| Compound | Space group | Case | Functional | Remark | Result |
|---|---|---|---|---|---|
| alpha-quartz silicon dioxide | - | sheared by +1.5% between the [0001] and [11-20] axes | HSE | - | mean distance to the nearest neighbour 1.609 Å; shortest distance from Si to its first shell of neighbours 1.607 Å; longest distance from Si to its first shell of neighbours 1.614 Å |
| Sc4Co2Au | R-3m, no. 166 | (0001) slab, 21.3 Å slab | r²SCAN | - | mean distance to the nearest neighbour 2.675 Å; distance between the film's outermost nuclei 19.97 Å; shortest distance between two atoms 2.600 Å |
| Ca2Mg4Zn | - | (0001) film, about 15 Å thick (on the ordered crystal's own axes), with Ag for the outermost Mg | GGA-PBEsol | - | mean distance to the nearest neighbour 2.948 Å; height between the outermost atoms 12.46 Å; distance from a replaced site to the nearest atom of the rest of the film 3.028 Å |
| CaZnAsI | R-3m, no. 166 | sheared by +3.6% between the [1-100] and [0001] axes | r²SCAN+D3(BJ) | - | mean distance to the nearest neighbour 2.788 Å; shortest distance from Zn to its first shell of neighbours 2.539 Å; longest distance from Zn to its first shell of neighbours 2.569 Å |
| GaAlP2 | P21/m | (001) surface, 12.9 Å film | HSE | - | mean distance to the nearest neighbour 2.325 Å; distance between the film's outermost nuclei 11.51 Å; shortest distance between two atoms 2.235 Å |
| Mg2Pt3Al | Cmmm, no. 65 | (010) slab, 6.2 Å slab | r²SCAN | - | mean distance to the nearest neighbour 2.637 Å; distance between the film's outermost nuclei 4.470 Å; shortest distance between two atoms 2.529 Å |
| CdAlF6 | R-3m, no. 166 | in the unit cell of CdTlF6 | r²SCAN | doubtful | mean distance to the nearest neighbour 1.865 Å |
| MgPt2Si2 | C2/m | (100) surface, 9.9 Å film | r²SCAN | - | mean distance to the nearest neighbour 2.467 Å; distance between the film's outermost nuclei 8.045 Å; shortest distance between two atoms 2.335 Å |
| BaSrZn4 | P6/mmm, no. 191 | in the unit cell of BaSrAu4 | r²SCAN | - | mean distance to the nearest neighbour 2.990 Å; mean distance from the Zn site to its 3 nearest neighbours 2.769 Å |
| AuSn2 | R-3m, no. 166 | sheared by +0.75% between the [11-20] and [0001] axes | r²SCAN | - | mean distance to the nearest neighbour 2.893 Å; shortest distance from Sn to its first shell of neighbours 2.893 Å; longest distance from Sn to its first shell of neighbours 3.450 Å |
| Mn5Fe2Ni3 | Cmmm, no. 65 | (110) slab, 9.3 Å slab | GGA-PBEsol | doubtful | mean distance to the nearest neighbour 2.360 Å; distance between the film's outermost nuclei 8.764 Å; shortest distance between two atoms 2.175 Å |
| InGaSb2 | Pmc2_1, no. 26 | (110) slab, 15.4 Å slab | r²SCAN | - | mean distance to the nearest neighbour 2.683 Å; distance between the film's outermost nuclei 13.44 Å; shortest distance between two atoms 2.576 Å |
| LaYbH2O4 | Pm, no. 6 | -2.4% biaxial strain in (100), no Poisson relaxation | HSE | - | mean distance to the nearest neighbour 1.607 Å; shortest distance from Yb to its first shell of neighbours 2.210 Å; longest distance from Yb to its first shell of neighbours 2.404 Å |
| NaInGeF6 | P312, no. 149 | in the unit cell of NaInSnF6 | r²SCAN | - | mean distance to the nearest neighbour 1.991 Å; mean distance from the Ge site to its 6 nearest neighbours 1.814 Å |
| MgTiN2 | R-3m, no. 166 | in the unit cell of MgZrN2 | r²SCAN | - | mean distance to the nearest neighbour 2.217 Å; mean distance from the Ti site to its 6 nearest neighbours 2.175 Å |
| ZrSnS2Se2 | - | ultrathin sheet, +1% in-plane biaxial strain | r²SCAN | - | mean distance to the nearest neighbour 2.609 Å; height between the outermost atoms 3.165 Å; shortest distance from S to its first shell of neighbours 2.542 Å; longest distance from S to its first shell of neighbours 2.705 Å |
| Y2Sc2Si2N | I4/mmm | on the lattice of Y2Sc2Ge2N | r²SCAN | - | mean distance to the nearest neighbour 2.485 Å; mean distance from the Si site to its 9 nearest neighbours 3.014 Å |
| Cd4AsSe2I | I-42m | (100) surface, 15.6 Å film | HSE | - | mean distance to the nearest neighbour 2.608 Å; distance between the film's outermost nuclei 13.60 Å; shortest distance between two atoms 2.459 Å |
| Ag4AlGa3Se8 | C2, no. 5 | in the unit cell of Ag4AlGa3S8 | HSE | - | mean distance to the nearest neighbour 2.367 Å; mean distance from the Se site to its 4 nearest neighbours 2.428 Å |
| HZnOF | Pnma, no. 62 | sheared by +4.5% between the [100] and [010] axes | HSE | - | mean distance to the nearest neighbour 1.457 Å; shortest distance from F to its first shell of neighbours 1.878 Å; longest distance from F to its first shell of neighbours 1.878 Å |
| Ba2ZnO2Br2 | C2/m | on the lattice of Sr2ZnO2Br2 | r²SCAN | - | mean distance to the nearest neighbour 2.361 Å; mean distance from the Ba site to its 3 nearest neighbours 2.525 Å |
| Fe5WSi4 | P4/mmm, no. 123 | (110) slab, 7.7 Å slab | GGA-PBEsol | - | mean distance to the nearest neighbour 2.352 Å; distance between the film's outermost nuclei 6.042 Å; shortest distance between two atoms 2.302 Å |
| V3O4 | I4/mmm, no. 139 | in the unit cell of Ti3O4 | r²SCAN | doubtful: the cells may be in different spin or electronic states, so their differences needn't come from the stated change | mean distance to the nearest neighbour 2.009 Å; mean distance from the V site to its 6 nearest neighbours 2.047 Å |
| Nb3W2 | C2/m, no. 12 | in the unit cell of V3W2 | r²SCAN | - | mean distance to the nearest neighbour 2.616 Å; mean distance from the Nb site to its first shell of neighbours 2.786 Å |
| Ti4Fe5Ga | P4/mmm, no. 123 | (101) slab, 8.6 Å slab | r²SCAN | doubtful | mean distance to the nearest neighbour 2.521 Å; distance between the film's outermost nuclei 8.475 Å; shortest distance between two atoms 2.457 Å |
| Ir3Fe3Pd | Cmcm, no. 63 | in the unit cell of Ir3Fe3Ni | r²SCAN | - | mean distance to the nearest neighbour 2.522 Å; mean distance from the Pd site to its 12 nearest neighbours 2.636 Å |
| AlHfTaO6 | P4_2nm, no. 102 | in the unit cell of AlGeTaO6 | r²SCAN | - | mean distance to the nearest neighbour 1.874 Å; mean distance from the Hf site to its 6 nearest neighbours 2.013 Å |
| Pt3Co5Pd2 | P3m1, no. 156 | in the unit cell of Fe3Co5Pd2 | r²SCAN | - | mean distance to the nearest neighbour 2.484 Å; mean distance from the Pt site to its 12 nearest neighbours 2.622 Å |
| Hg2SeTe | I-42d, no. 122 | - | r²SCAN | doubtful: two programs disagree under PBEsol | mean distance to the nearest neighbour 2.728 Å; lattice constant c 12.75 Å |
| RbLaSSe | R3m, no. 160 | in the unit cell of CsLaSSe | r²SCAN | - | mean distance to the nearest neighbour 3.137 Å; mean distance from the Rb site to its 6 nearest neighbours 3.576 Å |
| Ti2SSe2Te | P3m1 | on the lattice of Hf2SSe2Te | r²SCAN+D3(BJ) | - | mean distance to the nearest neighbour 2.588 Å; mean distance from the Ti site to its 6 nearest neighbours 2.623 Å |
| YAuIn | P-62m, no. 189 | (10-10) slab, 19.8 Å slab | r²SCAN | - | mean distance to the nearest neighbour 2.903 Å; distance between the film's outermost nuclei 18.32 Å; shortest distance between two atoms 2.818 Å |